Simulation summary

WSe₂/BiTeI bilayer by HSE06 with r²SCAN's spin-orbit shift => calculated band gap Eg of WSe₂ 1.72 eV